TiV₂Mo₃B₄ [Amm2] / r2SCAN with the coupling to phonons / electronic heat capacity coefficient calculated with r2SCAN, after any correction for spin-orbit interaction 8.23 mJ/(mol K²)
PtGe₄ [Ccce] / Eliashberg theory (on r2SCAN's linear response, with PBEsol's spin-orbit correction) / electronic heat capacity coefficient calculated with r2SCAN, after any correction for spin-orbit interaction 2.40 mJ/(mol K²) / superconducting transition temperature from anisotropic Eliashberg theory in r2SCAN, including any correction for spin-orbit coupling 0.0 K / λe-ph 0.26 / Tc (isotropic Migdal–Eliashberg) 0.0 K / r2SCAN λ⟨ω²⟩ with spin-orbit correction where applied 69 meV² / α²F-weighted log-average phonon energy from r2SCAN, including any correction for SOC 13.2 meV
Sc₃Se₂S₂ [C2/m] / r2SCAN with the coupling to phonons / electronic heat capacity coefficient calculated with r2SCAN, after any correction for spin-orbit interaction 5.81 mJ/(mol K²)
Ba₂Ni₂Cu [P6₃mc] / r2SCAN with the coupling to phonons / electronic heat capacity coefficient calculated with r2SCAN, after any correction for spin-orbit interaction 9.85 mJ/(mol K²)
TiTe₃ [P2₁/m] / Eliashberg theory (on r2SCAN's linear response, with PBEsol's spin-orbit correction) / electronic heat capacity coefficient calculated with r2SCAN, after any correction for spin-orbit interaction 5.47 mJ/(mol K²) / superconducting transition temperature from anisotropic Eliashberg theory in r2SCAN, including any correction for spin-orbit coupling 2.3 K / λe-ph 0.63 / Tc (isotropic Migdal–Eliashberg) 1.7 K / intrinsic London penetration depth from r²SCAN, with any correction for spin-orbit coupling 83 nm / clean-limit coherence length 268 nm
Sc4P3S [I4/mmm] / r2SCAN with the coupling to phonons / electronic heat capacity coefficient calculated with r2SCAN, after any correction for spin-orbit interaction 4.81 mJ/(mol K²)
η-AuSn₄ [Ccce] / Eliashberg theory (on r2SCAN's linear response, with PBEsol's spin-orbit correction) / electronic heat capacity coefficient calculated with r2SCAN, after any correction for spin-orbit interaction 9.05 mJ/(mol K²) / superconducting transition temperature from anisotropic Eliashberg theory in r2SCAN, including any correction for spin-orbit coupling 3.0 K / electron-phonon coupling strength from r²SCAN with any correction for spin-orbit interaction 0.80 / superconducting critical temperature Tc (isotropic Migdal–Eliashberg, r2SCAN, with any spin–orbit coupling correction) 2.9 K / relative spread of the superconducting gap over the Fermi surface (r2SCAN, with any SOC correction) 24 % / intrinsic London penetration depth from r²SCAN, with any correction for spin-orbit coupling 52 nm
Zr₃GaO [Cmcm] / r2SCAN with the coupling to phonons / electronic heat capacity coefficient calculated with r2SCAN, after any correction for spin-orbit interaction 8.61 mJ/(mol K²)
Ti4N3 [C2/m] / r2SCAN with the coupling to phonons / electronic heat capacity coefficient calculated with r2SCAN, after any correction for spin-orbit interaction 11.53 mJ/(mol K²)
Zr₃Ru₄In [R-3m] / r2SCAN with the coupling to phonons / electronic heat capacity coefficient calculated with r2SCAN, after any correction for spin-orbit interaction 11.36 mJ/(mol K²)
ZrTiN₂ [R-3m] / r2SCAN with the coupling to phonons / electronic heat capacity coefficient calculated with r2SCAN, after any correction for spin-orbit interaction 6.63 mJ/(mol K²)
Zn₃GaO₄ [I-42m] / r2SCAN with the coupling to phonons / electronic heat capacity coefficient calculated with r2SCAN, after any correction for spin-orbit interaction 2.43 mJ/(mol K²)
Ti2Mo2CN3 [P63/mmc], spin-orbit: if heavy / r2SCAN with the coupling to phonons / electronic heat capacity coefficient calculated with r2SCAN, after any correction for spin-orbit interaction 8.75 mJ/(mol K²)
Ca₂Al₃ [R-3m], spin-orbit: if heavy / r2SCAN with the coupling to phonons / electronic heat capacity coefficient calculated with r2SCAN, after any correction for spin-orbit interaction 6.49 mJ/(mol K²)
Sr₂Mg₁₆In [Cm], spin-orbit: if heavy / r2SCAN with the coupling to phonons / electronic heat capacity coefficient calculated with r2SCAN, after any correction for spin-orbit interaction 22.84 mJ/(mol K²)
LaB₂C₂ [P4/mbm], spin-orbit: if heavy / r2SCAN with the coupling to phonons / electronic heat capacity coefficient calculated with r2SCAN, after any correction for spin-orbit interaction 2.81 mJ/(mol K²)
NiBe₃ [Fm-3m], spin-orbit: if heavy / r2SCAN with the coupling to phonons / electronic heat capacity coefficient calculated with r2SCAN, after any correction for spin-orbit interaction 4.04 mJ/(mol K²)